Calculated properties

r2SCAN gives tetragonal TiVIr₃Zn (space group P4/nmm) a magnetic moment of 0.0 μB/atom.
r2SCAN predicts that tetragonal Sc₂Sb (space group P4/nmm) has a heat of formation of -0.9 eV atom⁻¹.
r2SCAN gives rhombohedral Pb₃(AsO₄)₂ (space group R3̄m) an electronic part of the relative permittivity (ε_el) of 4.79.
r2SCAN gives Fe3As (space group Pm-3m) a maximum local moment m_max of 2.92 μB, a volume magnetization μ_0M of 1.97 T, a magnitude of the spin polarisation of the Fermi-level density of states of 20 % and a magnetic energy difference ΔE = E_other − E_FM (lowest-energy other order) of 120 meV per magnetic atom.
GLLB-SC gives zinc-blende InP (space group F4̄3m) (+1% (110) biaxial strain) a computed smallest valence-to-conduction band gap at the same k-point of 1.259 eV. When InP (F-43m) is measured, the band gap is 1.3 eV (p-type).
r2SCAN predicts that trigonal Pb₃InS₃Br (space group P3m1) has a mean atomic volume of 29 A^3/atom.
PBE predicts that a slab model of the (112̄0) surface of InBP₂ (≈7-Å-thick layer, indices in the ordered crystal's lattice basis) has a lattice parameter along the a axis of 6.326 Å, a lattice constant b of 6.357 Å, an average nearest-neighbor distance ⟨d_NN⟩ of 2.099 Å and a z_max − z_min of the atomic positions of 6.391 Å.
r2SCAN gives orthorhombic La₂Hf₃O₉ (space group Pmma) a mean atomic volume of 14 A^3/atom.
r2SCAN predicts that cubic MgPtBi (space group F4̄3m) has a theoretical density of 10.53 g/cm3, an energy above the lowest-energy combination of other phases of 7 meV atom⁻¹, an atomization energy per atom of 3.83 eV atom⁻¹ and a N(E_F) of 0.37 per eV per atom.
r2SCAN gives monoclinic CsAgCuF₆ (space group C2/c) a computed energy gap of 0.6 eV.
PBEsol predicts that ZnSiN2 (space group P3m1) (+2% biaxial strain in the (0001) plane) has an effective mass of electrons of 0.21 mₑ.
r2SCAN gives LaPtZn (space group Pnma) a theoretical density of 10.31 g/cm3, an energy above the lowest-energy combination of other phases of -29 meV atom⁻¹, an atomization energy per atom of 4.67 eV atom⁻¹ and a N(E_F) of 0.67 per eV per atom.